Computed values

r2SCAN+U+rVV10 gives Rb2Mn2InCl7 (I4/mmm) a hull distance of 23 meV atom⁻¹ and a calculated density of 3.29 g/cm^3.

r2SCAN meta-GGA predicts that ScAsSe (Pnma) has a hull distance of 87 meV atom⁻¹, a cohesive energy E_c of 4.50 eV/atom and a calculated density of 5.56 g/cm^3.

r2SCAN+rVV10 predicts that Sb3SeBr4Cl3 (No. 156) has a hull distance of 58 meV atom⁻¹, a cohesive energy E_c of 2.62 eV/atom, a calculated density of 4.21 g/cm^3 and a DFT+SOC formation energy of -0.707 eV/atom.

r2SCAN+rVV10 gives Cs6AuBr3F2 (C2/m) a hull distance of 89 meV atom⁻¹, a cohesive energy E_c of 3.19 eV/atom, a calculated density of 4.58 g/cm^3 and a DFT+SOC formation energy of -1.956 eV/atom.

r2SCAN+rVV10 gives KLaSe4 (No. 125) a hull distance of 5 meV atom⁻¹, a cohesive energy E_c of 4.08 eV/atom and a calculated density of 4.81 g/cm^3.

r2SCAN meta-GGA predicts that SrLa2Sc2O7 (No. 139) has a hull distance of 42 meV atom⁻¹, a cohesive energy E_c of 6.78 eV/atom and a calculated density of 5.52 g/cm^3.

r2SCAN+U gives CaNiMoO(PO4)2 (No. 62) a hull distance of 9 meV atom⁻¹ and a calculated density of 3.83 g/cm^3.

r2SCAN+rVV10 gives Pb2(AsF6)(HF2)F2 (P-1) a hull distance of 0.0 meV atom⁻¹, a cohesive energy E_c of 3.88 eV/atom, a calculated density of 6.12 g/cm^3 and a DFT+SOC formation energy of -2.360 eV/atom.

r2SCAN meta-GGA gives LiSbF4 (P213) a hull distance of 0.0 meV atom⁻¹, a cohesive energy E_c of 3.99 eV/atom, a calculated density of 4.24 g/cm^3 and a DFT+SOC formation energy of -2.713 eV/atom.

r2SCAN+rVV10 predicts that K3Er3ZrS8 (R-3m) (remark: 4f levels left out) has a hull distance of 0.0 meV atom⁻¹ and a calculated density of 4.13 g/cm^3.

r2SCAN meta-GGA gives Cs4H4Te2O10·10H2O (P-1) a hull distance of 0.0 meV atom⁻¹, a cohesive energy E_c of 3.61 eV/atom, a calculated density of 3.32 g/cm^3 and a DFT+SOC formation energy of -1.206 eV/atom.

r2SCAN meta-GGA predicts that RbCr(SeO4)2 (P-3) has a hull distance of 0.0 meV atom⁻¹, a cohesive energy E_c of 3.98 eV/atom and a calculated density of 3.84 g/cm^3.

r2SCAN meta-GGA predicts that Na3Sr2TcO6 (No. 12) has a hull distance of 36 meV atom⁻¹, a cohesive energy E_c of 4.66 eV/atom and a calculated density of 4.34 g/cm^3.

r2SCAN+rVV10 predicts that C20H16F8I4O4 (No. 2) has a hull distance of 377 meV atom⁻¹, a cohesive energy E_c of 4.56 eV/atom, a calculated density of 2.52 g/cm^3 and a DFT+SOC formation energy of -0.408 eV/atom.

r2SCAN+rVV10 gives C5H9N3 (No. 14) a hull distance of 167 meV atom⁻¹, a cohesive energy E_c of 4.44 eV/atom and a calculated density of 1.48 g/cm^3.

r2SCAN meta-GGA predicts that Rb2U3TcO12 (No. 166) has a hull distance of 43 meV atom⁻¹, a cohesive energy E_c of 6.07 eV/atom, a calculated density of 6.05 g/cm^3 and a DFT+SOC formation energy of -2.882 eV/atom.